DFT results

Calculations on a-Al2O3 covered by largely disordered zinc, with 4.5 O/nm² at the interface with DFT (r2SCAN) (remark: a learned potential made the glass) yield a separated-electrode WF of 4.970 eV.

With DFT (r2SCAN), we obtain for Rh2Pt5 [C2/m] an enthalpy of formation of 0.0 eV atom⁻¹.

Calculations on rhombohedral Mo2O3 [R-3c, rhombohedral] with r2SCAN+U, with HSE06's ε∞ yield a static ε_r of 12.

With DFT (r2SCAN), we obtain for Cu2CdGeTe4 [I-42m] an enthalpy of formation of -0.2 eV atom⁻¹.

Calculations on LiZn(100) [Fd-3m] deposited on barium indate (100) [Ima2] with r2SCAN+rVV10 with HSE06 band edges (remark: this method failed a lab check: a barrier's change between two metals on one substrate) yield an n-type SBH of 0.23 eV and a p-type SBH of 1.95 eV.

With DFT (r2SCAN), we obtain for trigonal Mo3TiC2Ge2 [P3m1, trigonal] a phonon resistivity ρ_ph perpendicular to c at T = 300 K of 36.04 μΩ-cm, a c-axis resistivity due to electron-phonon scattering at 300 K of 65.17 μΩ-cm, an electron-phonon coupling strength λ of 0.784 and an electronic mean free path ℓ at 300 K of 3.258 nm.

With DFT (r2SCAN), we obtain for rhombohedral Mo3Re5 [R32, rhombohedral] an enthalpy of formation of 0.0 eV atom⁻¹.

Calculations on tetragonal Cu2GeS4 [I-42m, tetragonal] with DFT (r2SCAN) yield a volume per atom of 19 Å³ per atom.

Calculations on monoclinic C12H10Br2N2 [P21/c, monoclinic] with r2SCAN+rVV10 yield an n-type DOS effective mass of 2.3 m_0, an effective density of states in the conduction band at 300 K of 8.9e+19 cm⁻³, an energy distance from the lowest conduction band to the next of 0.00 eV, a hole effective mass m_h* of 4.8 m_0, a hole DOS effective mass of 4.0 m_0 and an effective density of states in the valence band at 300 K of 2e+20 cm⁻³.

Calculations on cubic HfRuRhIn [F-43m, cubic] with DFT (PBEsol) yield a volume per atom of 16 Å³ per atom.

Calculations on conduction electrons in monoclinic LiAsSe2 [Cc, monoclinic] with r2SCAN + spin-orbit coupling (remark: The undoped crystal's own electrons and holes change the coefficient by 10 μV/K or more up to 10¹⁸ per cm³ at 900 K, and the second set's often at heavier doping and lower temperature too. Those values hang on the gap, and on giving electrons and holes the same relaxation time. r2SCAN usually makes a gap too narrow. HSE06 gives these bands a gap of 1.21 eV) yield a 300 K Seebeck coefficient when doped to 1e+18 carriers per cubic centimeter of -510 μV K⁻¹, a 300 K Seebeck coefficient when doped to 1e+19 carriers per cubic centimeter of -315 μV K⁻¹, a 300 K Seebeck coefficient when doped to 1e+20 carriers per cubic centimeter of -136 μV K⁻¹ and a 300 K Seebeck coefficient when doped to 1e+21 carriers per cubic centimeter of -28 μV K⁻¹.

Calculations on tetragonal Y2Ti2Ge2N [I4/mmm, tetragonal] with DFT (r2SCAN) yield an EFG V_zz (Y) of -2.66 ×10²¹ V/m², an EFG asymmetry parameter η at the Y site of 0.00, an EFG V_zz (Ti) of -8.59 ×10²¹ V/m², an EFG asymmetry parameter η at the Ti site of 0.25, a magnitude of the Ti quadrupole coupling constant of 51.3 MHz and a highest nuclear quadrupole resonance frequency of titanium of 10.9 MHz.

With r2SCAN + spin-orbit coupling, we obtain for hole-type charge carriers in hexagonal AlTe [P63/mmc, hexagonal] (remark: The undoped crystal's own electrons and holes change the coefficient by 10 μV/K or more up to 10¹⁸ per cm³ at 900 K, and the second set's often at heavier doping and lower temperature too. Those values hang on the gap, and on giving electrons and holes the same relaxation time. r2SCAN usually makes a gap too narrow. HSE06 gives these bands a gap of 1.38 eV) a 900 K Seebeck coefficient when doped to 1e+18 carriers per cubic centimeter of 531 μV K⁻¹, a 900 K Seebeck coefficient when doped to 1e+19 carriers per cubic centimeter of 361 μV K⁻¹ and a 900 K Seebeck coefficient when doped to 1e+20 carriers per cubic centimeter of 171 μV K⁻¹.

With r2SCAN+rVV10, we obtain for Cs2Sn(NH2)6 [P-3] an EFG V_zz (Cs) of 6.67 ×10²¹ V/m², an EFG asymmetry parameter η at the Cs site of 0.00, a magnitude of the Cs quadrupole coupling constant of 0.553 MHz, a highest nuclear quadrupole resonance frequency of cesium of 0.119 MHz, an EFG V_zz (Sn) of -1.15 ×10²¹ V/m² and an EFG asymmetry parameter η at the Sn site of 0.00.

Calculations on the neutral point defect Vac_Zr (16-fold site) in monoclinic Zr4ZnO2 [P21/m, monoclinic] (supercell size: 28 atoms, reference: pure elements) with hybrid DFT (HSE06) (remark: doubtful: it includes the strain energy of another functional's geometry) yield a formation energy of 2.2 eV.

Calculations on TiCuGe2 [P4/nmm] with DFT (r2SCAN) yield a bare conduction-electron plasma energy E_p of 4.22 eV, a smallest principal Drude plasma energy ħω_p of 3.51 eV, an energy of the lowest plasmon mode of 18.07 eV, a solar absorptance at zero transmittance of 42 %, a visible light transmittance of a 10 nm film of 17 % and a width of the energy range where the principal components of Re ε differ in sign of 0.00 eV.

Calculations on tetragonal MgIrGa [I4mm, tetragonal] (ε_biax = +1% in the (001) plane) with DFT (r2SCAN) yield a minimum optical phonon frequency ω_min at the Γ point (imaginary modes negative) of 162.5 cm-1.

Calculations on Ba3Sc2S6 [I4/mmm] with r2SCAN+rVV10 yield an EFG V_zz (Sc) of 2.88 ×10²¹ V/m², an EFG asymmetry parameter η at the Sc site of 0.00, a magnitude of the Sc quadrupole coupling constant of 15.3 MHz and a highest nuclear quadrupole resonance frequency of scandium of 3.29 MHz.

With r2SCAN+rVV10 with HSE06 band edges, we obtain for rhodium silicide (100) [P213] deposited on Bi12GeO20(100) [I23] (remark: this method failed a lab check: a barrier's change between two metals on one substrate) a p-type SBH of 2.25 eV.

Calculations on Ag3PS4 [Pmn21] (+0.5% biaxial strain in the (100) plane) with DFT (r2SCAN) yield a minimum optical phonon frequency ω_min at the Γ point (imaginary modes negative) of 24.37 cm-1, an average high-frequency dielectric constant of 6.418 and a zero-frequency electronic refractive index (directional average) of 2.534.

With r2SCAN+U, we obtain for MnInO3 [P63/mmc] a minimum manganese–oxygen bond distance d_min of 1.91 Å and a minimum indium–oxygen bond distance d_min of 2.20 Å.

With HISS+SOC, we obtain for triclinic LiAgZnSiSe3Te [P1, triclinic] a volume per atom of 25 Å³ per atom.

Calculations on rhombohedral GeSbSe3 [R-3, rhombohedral] (fixed SiSbSe3 cell) with SevenNet-0+D3(BJ) (machine-learned potential) yield a minimum optical phonon frequency ω_min at the Γ point (imaginary modes negative) of 34.09 cm-1.

Calculations on He_i diffusion in β-Si3N4 (neutral charge state) with RPA+ on HSE06's orbitals (remark: In this method r2SCAN's two structures are level within 0.03 eV, so they probably aren't its own minimum and saddle, and its own barrier may be higher; this method missed its lab check) yield a migration barrier along [0 0 1] of 0.00 eV.

With DFT (r2SCAN), we obtain for a neutral Hf vacancy in Hf2GaC [P63/mmc] (Hf-rich) a formation energy of 5.5 eV.

With DFT (r2SCAN), we obtain for orthorhombic Ba3Ag2Zn3 [Cmcm, orthorhombic] a Ba 5d contribution to N(E_F) in states per eV per Ba atom of 1.15, an Ag 4d contribution to N(E_F) in states per eV per Ag atom of 0.033 and a Zn 3d contribution to N(E_F) in states per eV per Zn atom of 0.004.

With GW (G0W0@r2SCAN), we obtain for trigonal Sr3Al3Ge2SbO14 [P321, trigonal] a calculated min. direct gap of 6.64 eV, a VBM quasiparticle weight Z of 0.79, a Z factor at the conduction band edge of 0.85, a calculated band-gap energy (incl. SOC) of 6.58 eV and a calculated min. direct gap (incl. SOC) of 6.64 eV.

Calculations on a substitutionally disordered alloy of CuGaSe0.75S1.25 [I-42d, tetragonal] with hybrid DFT (HSE06) yield a calculated band-gap energy (incl. SOC) of 1.79 eV and a calculated band-gap bowing of 0.16 eV.

With DFT (r2SCAN), we obtain for monoclinic Y6Ag2S [P21/c, monoclinic] an Y 4d contribution to N(E_F) in states per eV per Y atom of 0.95, an Ag 4d contribution to N(E_F) in states per eV per Ag atom of 0.049 and a S 3p contribution to N(E_F) in states per eV per S atom of 0.032.

With DFT (r2SCAN), we obtain for monoclinic Ba2AuAl2 [C2/c, monoclinic] a volume per atom of 31 Å³ per atom.

With r2SCAN+rVV10, we obtain for hexagonal ordered MoTe0.5Se1.5 [P-6m2, hexagonal] (at a temperature of 600 K) a κ_lat of 13 W/(m·K), a monoisotopic lattice thermal conductivity of 14 W/(m·K), a polycrystalline lattice thermal conductivity (100 nm grain size) of 7.9 W/(m·K), a thermal diffusivity due to phonons of 7.0 mm²/s, a volumetric heat capacity at constant volume of 1.86 MJ/(m³ K) and a heat-capacity-weighted anharmonic linewidth (% of frequency) of 0.78.

Calculations on hexagonal Ta4SnC2Se [P-6m2, hexagonal] with DFT (PBEsol) yield a volume per atom of 15 Å³ per atom.